{"compound": "hexagonal CsNiI₃", "space_group": "#194", "method": "DFT-PBE", "total magnetic moment [μB per formula unit]": 0.00}
{"compound": "tetragonal LiCr₂InF₈", "space_group": "#97", "method": "PBE+U", "remark": "another spin order may be lower", "total magnetic moment [μB per formula unit]": 8.00}